ordered Mg0.5Zn0.5Al7 (Amm2, no. 38); DFT-r2SCAN; interband ε2 (3 eV) 4.4; interband ε2 (5 eV) 1.0